r²SCAN predicts that orthorhombic intermetallic TiWRe (Cmcm) has a W–Re nearest-neighbor distance of 2.66 angstrom and a Ti–Re nearest-neighbor distance of 2.69 angstrom.

r²SCAN predicts that tetragonal intermetallic LaYMg2 (P4/mmm) has a reflectivity at 450 nm of 57 %, a reflectivity at 550 nm of 58 %, a reflectivity at 633 nm of 60 % and a reflectivity at 650 nm of 60 %.